Calculations on NaNd2IrO6 (P21/c) with DFT-HSE06 (remark: 4f moments left out) yield a max. abs. magnetic moment per Ir atom (within atomic spheres) of 0.91 μB and a max. abs. magnetic moment per O atom (within atomic spheres) of 0.17 μB.
With DFT-HSE06, we obtain for Ta₂CrO₅N (Pmn2₁, orthorhombic) a max. abs. magnetic moment per Cr atom (within atomic spheres) of 2.48 μB.
Calculations on PuVO3 (P-1) with DFT-HSE06 yield a max. abs. magnetic moment per Pu atom (within atomic spheres) of 4.40 μB and a max. abs. magnetic moment per V atom (within atomic spheres) of 1.49 μB.
Calculations on Ce₂GaNbN₅ (cerium gallium niobium nitride) (Cmc2₁, orthorhombic) with DFT-HSE06 yield a max. abs. magnetic moment per Ce atom (within atomic spheres) of 0.73 μB.
Calculations on VNi₃Se₂S₂ (Cmm2, orthorhombic) with DFT-HSE06 yield a max. abs. magnetic moment per Ni atom (within atomic spheres) of 0.94 μB and a max. abs. magnetic moment per V atom (within atomic spheres) of 0.13 μB.
Calculations on LiMnP₂O₈ (P1̄, triclinic) with DFT-HSE06 yield a max. abs. magnetic moment per Mn atom (within atomic spheres) of 2.57 μB and a max. abs. magnetic moment per O atom (within atomic spheres) of 0.35 μB.
Calculations on SrCoP₂O₈ (P1̄, triclinic) with DFT-HSE06 yield a max. abs. magnetic moment per Co atom (within atomic spheres) of 2.62 μB and a max. abs. magnetic moment per O atom (within atomic spheres) of 0.16 μB.
With DFT-HSE06, we obtain for K2TlUBr8 (P2/m) a max. abs. magnetic moment per U atom (within atomic spheres) of 1.93 μB, a max. abs. magnetic moment per Br atom (within atomic spheres) of 0.22 μB and a max. abs. magnetic moment per Tl atom (within atomic spheres) of 0.20 μB.